First-principles data

triclinic Sr2AtO6H (space group P1) by r²SCAN -> electric field gradient (EFG) Vzz at astatine nuclei 21.1 ×10²¹ V/m², astatine electric field gradient (EFG) asymmetry parameter 0.43, electric field gradient (EFG) Vzz at hydrogen nuclei 3.61 ×10²¹ V/m², hydrogen electric field gradient (EFG) asymmetry parameter 0.04, H quadrupolar coupling constant CQ (absolute value) 0.249 MHz, H NQR frequency ν_NQR (highest line) 0.189 MHz
Ca3AsP (space group P21/c) by r2SCAN+rVV10 -> rms displacement of P along the a axis at 298 K 0.096 angstrom, √⟨u_b²⟩ of P at 298 K 0.092 angstrom, √⟨u_c²⟩ of P at 298 K 0.097 angstrom
orthorhombic TaAgS3 (space group Cmcm), substitutional N on the S site (NS), 8f site at (0, 0.33, 0.57), most favorable growth conditions for the defect by r2SCAN with HSE06 band edges -> midgap formation energy 2.30 eV
rhombohedral HgPbNa2Br6 (space group R3) by HSE06 -> theoretical smallest direct band-gap energy Eg,dir 3.11 eV, theoretical band gap including spin-orbit coupling 2.57 eV, theoretical minimum direct band gap with spin-orbit coupling 2.94 eV
Cd3PbSn2Se4Te2 (space group C2) by HSE12s -> average electron effective mass 0.21 m₀
orthorhombic H3B3O6 (space group Pnma) by r2SCAN+rVV10 -> G-modulus 9.6 GPa, Young's modulus of elasticity 25.4 GPa, Poisson's ratio 0.32, ρ_calc 1.95 g/cm3, bulk modulus −V(∂P/∂V) 18.3 GPa, universal anisotropy 11 [expt.: density = 1.784 g/cm³ (orthorhombic, single crystal)]
tetragonal SnFe3 (space group I4/mmm), Sn-119 Moessbauer spectrometry by r²SCAN -> Sn Mössbauer shift δ (w.r.t. CaSnO3 or SnO2) 1.36 mm/s, quadrupole splitting ΔEQ of Sn -0.06 mm/s, electric field gradient (EFG) Vzz at tin nuclei 0.70 ×10²¹ V/m², tin electric field gradient (EFG) asymmetry parameter 0.00
ScIn2Al3N6 (space group Cm), neutral Al-on-In antisite (site 2 of 2), 36-atom cell by r²SCAN -> mean outward displacement of first-shell atoms from the defect site -0.210 angstrom, largest host-atom relaxation distance 0.230 angstrom
monoclinic Al2Ga2AgCu3Te8 (space group C2) by HSE06 -> theoretical VBM–CBM gap 1.03 eV
CsSr2Cr2F11 (space group I4/mmm) by HSE06 -> largest magnitude of the magnetisation integrated over one Cr-centred atomic sphere 2.39 μ_B
triclinic C6H16Br4CuN2 (space group P-1) by r2SCAN+rVV10 -> E_hull 77 meV per atom, atomization energy per atom 3.86 eV atom⁻¹, ρ_calc 2.51 g/cm3
tetragonal Zn2Cu5Mg (space group P4/mmm) by r²SCAN -> G-modulus 32.0 GPa, Young's modulus of elasticity 88.2 GPa, Poisson's ratio 0.38, ρ_calc 7.71 g/cm3, bulk modulus −V(∂P/∂V) 119 GPa, universal anisotropy 36